MgBe4Se5 (space group P21, no. 4) was studied in r2SCAN+rVV10, where its unit cell volume (20 atoms) equals 372.8 Å³ and its volume per atom equals 18.64 Å³.

Cu2AlBS4 (space group I-4, no. 82) was studied in PBE, where its unit cell volume equals 263.4 Å³, its number of formula units Z equals 2 and its volume per atom equals 16.46 Å³.

Within PET-OMat-S (machine-learned potential), Cs2HgBr (space group Cmcm, no. 63) is found to have a unit cell volume (Z = 4) of 854.9 Å³ and a volume per atom of 53.43 Å³.

Within PBEsol, NaBZrO4 (space group I-4, no. 82) is found to have a volume of the conventional unit cell of 193.2 Å³ and a number of formula units Z of 2.

Within HSE06, BaGa2Se2Te2 (space group Cccm) is found to have a unit-cell volume (28 atoms) of 925.4 Å³.

Fr2Ag4Cu2Te3S (space group Cm, no. 8) was studied in PBEsol, where its unit cell volume equals 835.6 Å³ and its number of atoms in the cell equals 24.

Within vdW-DF-cx, Ba2IrO3 (space group Immm, no. 71) is found to have a unit cell volume of 204.9 Å³, a number of atoms in the cell of 12 and a volume per atom of 17.07 Å³.

Within PBEsol, LaZr2Pb (space group Cmcm, no. 63) is found to have a volume of the unit cell of 437.1 Å³ and a number of atoms in the cell of 16.

Y3Si2 (space group P4/mbm, no. 127) was studied in PBE, where its unit cell volume (Z = 2) equals 237.5 Å³ and its volume per atom equals 23.75 Å³.

Within r2SCAN+rVV10, WO(SO4)2 (space group P21/c, no. 14) is found to have a unit cell volume of 643.7 Å³ and a number of formula units Z of 4.

Within r2SCAN, RaCuSi2O6 (space group P4/mmm, no. 123) is found to have a unit cell volume of 291.6 Å³ and a number of atoms in the cell of 20.

Mg3B2N4 (space group Ccce, no. 68) was studied in HSE06, where its unit cell volume (Z = 8) equals 1053 Å³.